Mg8Si3Ge (Pm-3m)
functional: PBEsol
vt (polycrystal): 4.375 km/s
ΘD (elastic): 519.3 K

Ta7NbC4 (Pm)
functional: PET-OMat-S (machine-learned potential)
vt (polycrystal): 2.845 km/s
ΘD (elastic): 392.6 K

BaCo2Sn2 (I4/mmm)
functional: PBEsol
vt (polycrystal): 1.766 km/s
ΘD (elastic): 210.5 K

Ag2Zn2In2Te3Se3 (P1)
functional: PBEsol
vt (polycrystal): 1.716 km/s
ΘD (elastic): 188.3 K

CoIr3Sb4P4 (P1)
functional: PET-OMat-S+D3(BJ) (machine-learned potential)
vt (polycrystal): 3.016 km/s
ΘD (elastic): 382.1 K

NaBVO4 (I-4)
functional: PBEsol
vt (polycrystal): 3.212 km/s
ΘD (elastic): 464.5 K

WVTiC3 (P-6)
functional: HSE06
vt (polycrystal): 4.539 km/s
ΘD (elastic): 693.8 K

Fe8Co2InSn (I4/mmm)
functional: PBEsol
vt (polycrystal): 2.902 km/s
ΘD (elastic): 418.1 K

Hf10ZnCd (I4/mmm)
functional: PET-OMat-S (machine-learned potential)
vt (polycrystal): 1.819 km/s
ΘD (elastic): 217.3 K

Au2CrInO4 (C2/m)
functional: r2SCAN
remark: not the ground state
vt (polycrystal): 2.180 km/s
ΘD (elastic): 308.4 K

BeCuAgCl4 (I-4)
functional: PET-OMAD-S (machine-learned potential)
vt (polycrystal): 1.433 km/s
ΘD (elastic): 171.8 K